First-principles data

r2SCAN+U gives Y4MgMn3O12 (P-1) an energy above the convex hull of 8 meV/atom and a crystallographic density D_x of 5.50 g/cm^3.
r2SCAN shifted to the HSE06 gap gives K2NaNpF6 (P2_1/c) a lowest photon energy with direct absorption coefficient α_dir ≥ 1 μm⁻¹ of 4.43 eV, a theoretical absorption onset relative to the band gap of 1.56 eV, a lowest photon energy with direct absorption coefficient α_dir ≥ 10 μm⁻¹ of 4.87 eV, an α_direct at λ = 589 nm of 0.00 per μm and an ideal solar cell efficiency for a 0.5 μm thick absorber with direct absorption only of 0.9 %.
DFT-r2SCAN gives Ca3Sn (P6_3/mmc) a minimum Ca–Sn interatomic distance of 3.44 Å.
DFT-HSE06 predicts that NaTlCuCl6 (C2) has a theoretical minimum vertical gap between the valence and conduction bands of 3.04 eV and a theoretical band gap including spin-orbit coupling of 2.97 eV.